1. perovskite ScEuO$_3$, 151Eu Mössbauer spectrum: DFT (r2SCAN) isomer shift (IS) at the Eu site relative to EuF$_3$ 1.0 mm/s
2. orthorhombic ZnEuH$_4$ (space group #62), 151Eu Mössbauer spectrum: DFT (r2SCAN) isomer shift (IS) at the Eu site relative to EuF$_3$ -12.6 mm/s, Eu Mössbauer quadrupole coupling constant e²qQ 7.40 mm/s, electric field gradient V$_{zz}$ at Eu 5.89 ×10²¹ V/m², europium electric field gradient (EFG) asymmetry parameter 0.41
3. orthorhombic EuB$_2$O$_4$ (space group #60), 151Eu Mössbauer spectrum: DFT (r2SCAN) isomer shift (IS) at the Eu site relative to EuF$_3$ -14.2 mm/s, Eu Mössbauer quadrupole coupling constant e²qQ 4.08 mm/s, electric field gradient V$_{zz}$ at Eu 3.25 ×10²¹ V/m², europium electric field gradient (EFG) asymmetry parameter 0.56